Simulation summary

We ran r²SCAN with independent particles and HSE06's gap, where absorption reaches 1 per μm on LiPHF5 (space group P1) (gap: HSE06, wavelength: 157, thickness: 500) and found that its threshold energy hν for an absorption coefficient of 1 per micron is 9.81 eV.
When Ba2SrNbO5(OH) (space group P1) (gap: HSE06, wavelength: 1064, thickness: 500) is calculated with r²SCAN with independent particles and HSE06's gap, where absorption reaches 1 per μm (remark: 0.36 eV above the gap), the threshold energy hν for an absorption coefficient of 1 per micron is 5.44 eV.
We ran an independent-particle absorption spectrum (r²SCAN+D4, shifted to HSE06's gap) on tungsten dioxydichloride (space group Pmc2₁) (remark: by direct transitions alone, 0.30 eV above the indirect gap) and found that its threshold energy hν for an absorption coefficient of 1 per micron is 3.56 eV.
We ran an independent-particle absorption spectrum (r²SCAN, shifted to HSE06's gap) on zircon-type ScVO4 (space group I41/amd) and found that its threshold energy hν for an absorption coefficient of 1 per micron is 4.66 eV, its high-frequency dielectric constant ε∞ in the independent-particle approximation is 4.65, its long-wavelength birefringence in the independent-particle approximation is 0.165, its n(0) (IPA) is 2.16, its optical birefringence at λ = 589 nm (provided ħω is below the direct bandgap) is 0.181 and its sub-direct-gap refractive index n(589 nm) is 2.22.
We ran r²SCAN+rVV10 with independent particles and HSE06's gap, where absorption reaches 1 per μm on Ba₂CdAs₂ (space group Cmc2₁) (gap: HSE06, wavelength: 589, thickness: 500) and found that its threshold energy hν for an absorption coefficient of 1 per micron is 1.29 eV.
We ran an independent-particle absorption spectrum (r²SCAN+D4, shifted to HSE06's gap) on antimony telluride iodide (space group C2/m) (remark: by direct transitions alone, 0.49 eV above the indirect gap) and found that its threshold energy hν for an absorption coefficient of 1 per micron is 1.72 eV.
We ran r²SCAN+rVV10 with independent particles and HSE06's gap, where absorption reaches 1 per μm on CsAu₃Te₂ (space group P3̄m1) (remark: by direct transitions alone, 0.23 eV above the indirect gap) and found that its threshold energy hν for an absorption coefficient of 1 per micron is 2.70 eV.
When LiBe₂AlC₂ (space group R3m) is calculated with r²SCAN with independent particles and HSE06's gap, where absorption reaches 1 per μm (remark: by direct transitions alone, 1.94 eV above the indirect gap), the threshold energy hν for an absorption coefficient of 1 per micron is 3.24 eV.
We ran r²SCAN+rVV10 with independent particles and G0W0's gap, where absorption reaches 1 per μm on MgInCl₃ (space group Pnma) (gap: G0W0, wavelength: 230, thickness: 500) and found that its threshold energy hν for an absorption coefficient of 1 per micron is 3.86 eV.
We ran r²SCAN+rVV10 with independent particles and HSE06's gap, where absorption reaches 1 per μm on KAs4O6(N3) (space group P6/mmm) (gap: HSE06, wavelength: 589, thickness: 500) (remark: by direct transitions alone, 0.28 eV above the indirect gap) and found that its threshold energy hν for an absorption coefficient of 1 per micron is 4.52 eV.
When NaCa4As3 (space group P1) (gap: HSE06, wavelength: 589, thickness: 500) is calculated with r²SCAN with independent particles and HSE06's gap, where absorption reaches 1 per μm, the threshold energy hν for an absorption coefficient of 1 per micron is 1.43 eV.
When TlCa2TaO6 (space group P21/c) (gap: HSE06, wavelength: 589, thickness: 500) is calculated with r²SCAN+rVV10 with independent particles and HSE06's gap, where absorption reaches 1 per μm (remark: by direct transitions alone, 0.45 eV above the indirect gap), the threshold energy hν for an absorption coefficient of 1 per micron is 4.27 eV.
We ran r²SCAN with independent particles and r²SCAN's gap, where absorption reaches 1 per μm on HgHfF₆ (space group R3̄) (gap: own, wavelength: 589, thickness: 500) (remark: by direct transitions alone, 0.56 eV above the indirect gap) and found that its threshold energy hν for an absorption coefficient of 1 per micron is 4.77 eV.
When Ca3AsP (space group R-3) is calculated with r²SCAN+rVV10 with independent particles and r²SCAN+rVV10's gap, where absorption reaches 1 per μm, the threshold energy hν for an absorption coefficient of 1 per micron is 1.90 eV.
When LiAlS2 (space group I-42d) (gap: HSE06, wavelength: 589, thickness: 500) is calculated with r²SCAN+rVV10 with independent particles and HSE06's gap, where absorption reaches 1 per μm, the threshold energy hν for an absorption coefficient of 1 per micron is 5.28 eV.
When Rb₄(TeO₃)Te (space group P3m1) is calculated with r²SCAN with independent particles and HSE06's gap, where absorption reaches 1 per μm (remark: by direct transitions alone, 0.04 eV above the indirect gap), the threshold energy hν for an absorption coefficient of 1 per micron is 3.54 eV.
When K2NiF4-type Cs2CdCl4 (space group I4/mmm) is calculated with r²SCAN+rVV10 with independent particles and HSE06's gap, where absorption reaches 1 per μm (remark: by direct transitions alone, 0.54 eV above the indirect gap), the threshold energy hν for an absorption coefficient of 1 per micron is 5.09 eV.
We ran an independent-particle absorption spectrum (r²SCAN, shifted to HSE06's gap) on Ba₂UO₂Cl₂F₄ (space group C2/m) (remark: by direct transitions alone, 1.14 eV above the indirect gap) and found that its threshold energy hν for an absorption coefficient of 1 per micron is 4.03 eV.
We ran r²SCAN+rVV10 with independent particles and HSE06's gap, where absorption reaches 1 per μm on hafnium carbodiimide (space group C2/c) (gap: HSE06, wavelength: 589, thickness: 500) (remark: by direct transitions alone, 0.41 eV above the indirect gap) and found that its threshold energy hν for an absorption coefficient of 1 per micron is 3.85 eV.
When CsHgSbSe₃ (space group Cmcm) (gap: own, wavelength: 2000, thickness: 500) is calculated with r²SCAN+rVV10 with independent particles and r²SCAN+rVV10's gap, where absorption reaches 1 per μm (remark: by direct transitions alone, 0.16 eV above the indirect gap), the threshold energy hν for an absorption coefficient of 1 per micron is 0.82 eV.
When CaZnTi₂O₆ (space group P4₂mc) is calculated with r²SCAN with independent particles and HSE06's gap, where absorption reaches 1 per μm (remark: 0.34 eV above the gap), the threshold energy hν for an absorption coefficient of 1 per micron is 3.96 eV.
We ran r²SCAN with independent particles and HSE06's gap, where absorption reaches 1 per μm on NaSbBr₂F₂ (space group P1̄) (gap: HSE06, wavelength: 589, thickness: 500) (remark: by direct transitions alone, 0.12 eV above the indirect gap) and found that its threshold energy hν for an absorption coefficient of 1 per micron is 4.19 eV.
We ran an independent-particle absorption spectrum (r²SCAN+D4, shifted to HSE06's gap) on tungsten telluride (space group P6̄m2) and found that its threshold energy hν for an absorption coefficient of 1 per micron is 1.43 eV, its high-frequency dielectric constant ε∞ in the independent-particle approximation is 12.32, its long-wavelength birefringence in the independent-particle approximation is 0.896, its n(0) (IPA) is 3.51 and its computed energy of the absorption threshold above the fundamental gap is 0.00 eV.
We ran r²SCAN+U with independent particles and r²SCAN+U's gap, where absorption reaches 1 per μm on BeCr12GeO21 (space group R3) (gap: own, wavelength: 589, thickness: 500) (remark: by direct transitions alone, 0.24 eV above the indirect gap) and found that its threshold energy hν for an absorption coefficient of 1 per micron is 2.82 eV.